{"formula": "YNi2B2C (yttrium nickel borocarbide)", "sg": "I4/mmm, no. 139", "case": "(100)-oriented surface, 3.5 Å film", "xc": "r2SCAN", "average nearest-neighbor distance ⟨dNN⟩ [angstrom]": 1.798, "film thickness measured between the outermost atomic centers [angstrom]": 1.870, "shortest interatomic distance [angstrom]": 1.467}
{"formula": "GdLu7O12", "sg": "I212121, no. 24", "xc": "r2SCAN", "main component Vzz of the EFG tensor at Gd [×10²¹ V/m²]": -16.5, "ηQ(Gd)": 0.65, "absolute value of the nuclear quadrupole coupling constant of gadolinium [MHz]": 506, "highest zero-field quadrupole resonance frequency of the Gd nuclei [MHz]": 270}
{"formula": "AsBa2F2SbZn2", "sg": "P4mm, no. 99", "xc": "GAM", "remark": "doubtful: the k-mesh, or the interpolation on it, may be too coarse", "wavenumber of the lowest-lying optical phonon at the Brillouin zone centre (negative if imaginary) [cm⁻¹]": -32.31}
{"formula": "tetragonal tungsten trioxide", "sg": "P4/ncc, no. 130", "case": "(102)-oriented surface", "xc": "r2SCAN+rVV10", "remark": "perhaps lowered by a distortion", "surface energy per unit area [J/m2]": 0.65}
{"formula": "C13H11ClN2O7", "sg": "P-1, no. 2", "xc": "r2SCAN+rVV10", "average electron effective mass [m_0]": 11.00}
{"formula": "As2Ba2Li", "sg": "C2/m, no. 12", "xc": "r2SCAN+rVV10 shifted to the HSE06 gap", "static refractive index n(0)": 3.02, "electronic dielectric constant": 9.11, "index of refraction at 589 nm": 3.83, "birefringence Δn at long wavelengths": 0.215, "double refraction for 589 nm light": 0.905, "direct-transition absorption onset at α = 1 × 10⁴ cm⁻¹ [eV]": 1.47}
{"formula": "ordered In0.5Al0.5N", "sg": "Pmc21, no. 26", "case": "conduction electrons", "xc": "PBEsol on HSE06 bands", "a-axis drift mobility (300 K) [cm²/(V s)]": 880, "300 K charge-carrier drift mobility parallel to the b-axis [cm²/(V s)]": 860, "μ_drift (∥ c, 300 K) [cm²/(V s)]": 660}
{"formula": "ScAl", "sg": "Pbam", "xc": "r2SCAN", "elastic constant C11 [GPa]": 142, "elastic constant C12 [GPa]": 20.8, "elastic constant C13 [GPa]": 70.4, "elastic constant C22 [GPa]": 159, "elastic constant C23 [GPa]": 59.0, "elastic constant C33 [GPa]": 123}
{"formula": "calcite-type scandium borate", "case": "silicon at the boron position (Si_{B})", "xc": "r2SCAN with HSE06 band edges", "0–0 transition energy for hole capture starting from charge state 0 [eV]": 4.83, "Franck-Condon shift dFC for capture of a hole by a center of charge 0 [eV]": 1.61, "mean phonon energy of the q → q + 1 hole-capture transition with q = 0 [meV]": 72, "lower-bound Huang-Rhys factor for capture of a hole by the defect with charge 0": 22.3, "classical energy barrier for hole capture by multiphonon emission at charge 0 [eV]": 1.60, "peak photon energy emitted if hole capture by the 0 charge state is radiative [eV]": 3.22}
{"formula": "AuCaGaMg", "sg": "C2/m, no. 12", "xc": "r2SCAN", "calcium 3d density of states at the Fermi energy per eV per calcium atom": 0.41, "gold 5d density of states at the Fermi energy per eV per gold atom": 0.060, "gallium 4s density of states at the Fermi energy per eV per gallium atom": 0.040, "gallium 4p density of states at the Fermi energy per eV per gallium atom": 0.48}
{"formula": "Li8Mn3O15Sn4", "sg": "Cm, no. 8", "case": "double counting: following, kelvin: 600", "xc": "r2SCAN+DMFT at 600 K", "magnetic-ion contribution to the states at the poorer edge of the DMFT gap (0 if there is no gap or a wide band sets it) [%]": 0.00}
{"formula": "amorphous Si56W44", "xc": "r2SCAN", "remark": "a learned potential made the glass", "harmonic phonon specific heat at 100 K [kJ/(kg K)]": 0.126, "harmonic phonon specific heat at 150 K [kJ/(kg K)]": 0.172, "harmonic phonon specific heat at 200 K [kJ/(kg K)]": 0.200, "harmonic phonon specific heat at 250 K [kJ/(kg K)]": 0.217, "harmonic phonon specific heat at 300 K [kJ/(kg K)]": 0.228, "harmonic phonon specific heat at 400 K [kJ/(kg K)]": 0.240}
{"formula": "Ca2Zn2GeSi", "sg": "P-6m2", "xc": "r2SCAN", "absorption cross section per unit volume of a small sphere in water from 400 to 700 nm [μm²/μm³]": 16, "absorption cross section per unit volume of a small sphere in water from 700 to 1350 nm [μm²/μm³]": 2.2}
{"formula": "F7PuTl3", "sg": "Cm, no. 8", "xc": "r2SCAN+U", "magnetic polarization J [T]": 0.21}
{"formula": "B2MgO6Zr", "sg": "R-3, no. 148", "case": "(10-14)-oriented surface", "xc": "r2SCAN", "surface energy per unit area [J/m2]": 1.04}
{"formula": "CuHNb2S2Se2", "sg": "Pmma, no. 51", "xc": "r2SCAN with independent particles and HSE06's gap", "polarization anisotropy of the absorption onset [eV]": 0.35, "IPA optical dielectric constant": 12.11, "theoretical maximum solar cell efficiency for a film 30 nm thick [%]": 4.6, "absorption coefficient at 589 nm [per μm]": 8.52}
{"formula": "TiCoIrSn", "sg": "F-43m", "xc": "r2SCAN", "average Bader volume per Ti atom [Å³]": 9.6, "average Bader volume per Co atom [Å³]": 13.1, "average Bader volume per Ir atom [Å³]": 22.1, "average Bader volume per Sn atom [Å³]": 16.1}
{"formula": "R-3m YOF(01-12) on Fm-3m LiI(110), fit 3", "xc": "r2SCAN+rVV10", "W_sep [J/m2]": 0.521, "shortest nearest-neighbour distance across the interface [angstrom]": 1.78, "interface dipole [eV]": -0.853}
{"formula": "C7H13N3O5", "sg": "P21, no. 4", "xc": "r2SCAN+rVV10", "ΔE(VB1–VB2) [eV]": 0.00}
{"formula": "AgCl6CsTi", "sg": "P312, no. 149", "xc": "r2SCAN+rVV10", "average Bader volume per Cs atom [Å³]": 39.0, "average Bader volume per Ag atom [Å³]": 19.6, "average Bader volume per Ti atom [Å³]": 8.3, "average Bader volume per Cl atom [Å³]": 31.6}
{"formula": "GeMnZr", "sg": "I4/mmm, no. 139", "xc": "r2SCAN", "theoretical density [g cm⁻³]": 6.892, "average nearest-neighbor distance ⟨dNN⟩ [angstrom]": 2.700, "lattice parameter a [angstrom]": 3.851, "c lattice constant [angstrom]": 14.22, "average Mn-site bond length (8 nearest neighbors) [angstrom]": 2.687}
{"formula": "SrTeO4 (strontium tellurate)", "sg": "Pbcn, no. 60", "xc": "r2SCAN", "minimum Te–O interatomic distance [angstrom]": 1.85, "minimum Sr–O interatomic distance [angstrom]": 2.50}
{"formula": "AgGa2PSe2", "sg": "I-4m2, no. 119", "xc": "vdW-DF-cx", "heat of formation [eV per atom]": -0.36}
{"formula": "O2SSeSr2Zn2", "sg": "P3m1, no. 156", "case": "fluorine at the oxygen position (F_{O}), site 1c at 2/3 1/3 0.94", "xc": "DD-RSH-CAM", "(+/-) transition level above the valence band [eV]": 3.68, "(+/-) transition level below the conduction band [eV]": 0.31}
{"formula": "Y2AgAu4Ga3", "sg": "P-4m2", "xc": "r2SCAN", "electronic DOS at the Fermi energy [per eV per atom]": 0.48}
{"formula": "Ca3In2P4", "sg": "C2/c", "xc": "r2SCAN", "energy above the hull (EAH) [meV per atom]": 44, "atomization energy per atom [eV per atom]": 3.70, "theoretical density [g cm⁻³]": 3.48}
{"formula": "MgZr9In2", "sg": "P4/mmm", "case": "neutral H interstitial, 24-atom cell", "xc": "HSE06", "N(E) within ~0.4 eV of EF [states/eV per atom]": 0.690}
{"formula": "La3Ni2PtSn3", "sg": "P-62m", "xc": "r2SCAN", "Pt 5d PDOS per atom integrated over occupied states": 8.9, "DOS-weighted average of E − EF over occupied Pt 5d states [eV]": -3.93, "Sn 5s PDOS per atom integrated over occupied states": 1.3, "DOS-weighted average of E − EF over occupied Sn 5s states [eV]": -7.81, "Sn 5p PDOS per atom integrated over occupied states": 2.7, "DOS-weighted average of E − EF over occupied Sn 5p states [eV]": -2.86}
{"formula": "Mo6Ta", "sg": "I4/mmm, no. 139", "xc": "r2SCAN", "mean Bader charge on tantalum atoms [e]": 0.61, "mean Bader charge on molybdenum atoms [e]": -0.10}
{"formula": "AgOZr3", "sg": "Cmcm, no. 63", "xc": "r2SCAN", "ρλ along the worst axis [×10⁻¹⁶ Ω m²]": 39.3}
{"formula": "CuO8P2Zn2", "sg": "P-1, no. 2", "xc": "r2SCAN", "energy offset ΔE to the next same-spin valence band [eV]": 0.29}
{"formula": "IrLa", "sg": "P63/mmc, no. 194", "xc": "r2SCAN", "ratio of the second-largest to the largest principal plasma energy": 0.89, "fraction of incident solar radiation absorbed by a flat surface [%]": 51, "visible light transmittance of a film 10 nm thick [%]": 25, "−ε′/ε″ (633 nm)": 0.00, "optical reflectance for 633 nm light [%]": 42, "polarization contrast in reflectance at 633 nm [points]": 0}